compound  space group  functional  remark  result
PdNiSi  P-62m  DFT (r2SCAN)  -  volume of the unit cell (Z = 3) 112.1 Å³
rhombohedral Nb2Cr3Mo  R-3m, #166  DFT (r2SCAN)  -  volume of the unit cell (hexagonal axes, 18 atoms) 263.2 Å³; volume per atom 14.62 Å³
triclinic Sc2GaBN4  P1, #1  DFT (r2SCAN)  doubtful: a reported test of magnetic order or of stability may not show what is said of it  volume of the unit cell 95.60 Å³; number of formula units Z 1; volume per atom 11.95 Å³
monoclinic PbTcO3  C2/c, #15  DFT (r2SCAN)  -  volume of the unit cell 778.8 Å³; number of formula units Z 12; volume per atom 12.98 Å³
B2 IrAl  -  BEEF-vdW  -  volume of the unit cell (2 atoms) 27.52 Å³
triclinic AgMnF6  P-1, #2  DFT (PBE)  -  volume of the unit cell (Z = 2) 224.2 Å³
rhombohedral SrMnHf2O6  R3, #146  r2SCAN+U  -  volume of the unit cell (hexagonal axes, 30 atoms) 389.4 Å³; volume per atom 12.98 Å³
monoclinic Na4Cu3FeO8  C2/m, #12  r2SCAN+U  -  volume of the unit cell 348.8 Å³; number of formula units Z 2
CrRu3  Pmm2  DFT (r2SCAN)  -  volume of the unit cell (4 atoms) 52.30 Å³; volume per atom 13.08 Å³
Ga4N2PAs  Pm  PET-OMat-S (machine-learned potential)  -  volume of the unit cell (8 atoms) 133.8 Å³
C15 ZrMo2  Fd-3m, #227  DFT (PBEsol)  -  volume of the unit cell (Z = 8) 429.8 Å³
zinc blende SnGe  -  GFN1-xTB (tight binding)  -  volume of the unit cell 226.2 Å³; number of formula units Z 4
monoclinic Pb4Se3  C2/m, #12  DFT (PBEsol)  -  volume of the unit cell 402.8 Å³; number of atoms in the cell 14
orthorhombic SbSeI  Pnma, #62  PET-OMat-S+D3(BJ) (machine-learned potential)  -  volume of the unit cell 368.9 Å³; number of formula units Z 4
monoclinic ordered Hf0.5Zr0.5I4  P2, #3  DFT (r2SCAN)  -  volume of the unit cell (10 atoms) 441.7 Å³
rutile SnO2  P42/mnm  DFT (LDA)  -  volume of the unit cell (6 atoms) 71.34 Å³
CeIr4B4  P42/n  DFT (r2SCAN)  -  volume of the unit cell 232.9 Å³; number of atoms in the cell 18
tetragonal NiAuGa  P4mm, #99  r2SCAN+rVV10  -  volume of the unit cell 82.50 Å³; number of formula units Z 2; volume per atom 13.75 Å³
trigonal BaSr2Te3  P-3m1, #164  DFT (LDA)  -  volume of the unit cell 219.8 Å³; number of formula units Z 1
MgSc2Se4  P-42m  hybrid DFT (HSE06)  -  volume of the unit cell (Z = 1) 206.4 Å³
ZrMoN2  P-3m1  SevenNet-l3i5 (machine-learned potential)  -  volume of the unit cell (Z = 1) 45.65 Å³
Pt2Si  I4/mmm  DFT (r2SCAN)  -  volume of the unit cell (Z = 2) 93.00 Å³
trigonal Al4NAs2P  P3m1, #156  PET-MAD-S 1.6 (machine-learned potential)  -  volume of the unit cell 151.5 Å³; number of formula units Z 1
tetragonal CsRb4AgO2Te  P4/mmm, #123  r2SCAN+D4  -  volume of the unit cell 314.3 Å³; number of formula units Z 1
orthorhombic CrSb2  Pnnm, #58  DFT (PBEsol)  not the ground state  volume of the unit cell (6 atoms) 128.2 Å³; volume per atom 21.36 Å³
tetragonal HfTaGe2  P4/mmm, #123  DFT (LDA)  -  volume of the unit cell (4 atoms) 71.92 Å³
monoclinic SnS  P21/m, #11  rev-vdW-DF2  -  volume of the unit cell (4 atoms) 97.73 Å³
rhombohedral Pt3Sn2Pb  R32, #155  hybrid DFT (HSE06)  -  volume of the unit cell (hexagonal axes) 747.5 Å³; number of formula units Z 6
monoclinic Na10Ba2O7  Cm, #8  DFT (PBEsol)  -  volume of the unit cell (38 atoms) 624.7 Å³; volume per atom 16.44 Å³
MnAu3Mg  P21/m  SevenNet-0 (machine-learned potential)  -  volume of the unit cell 175.4 Å³; number of formula units Z 2
C16H4Cl4N4  P-1  PET-OMAD-S+D3(BJ) (machine-learned potential)  -  volume of the unit cell (Z = 1) 343.3 Å³
KCl2  I4/mmm  DFT (PBEsol)  -  volume of the unit cell 376.6 Å³; number of atoms in the cell 12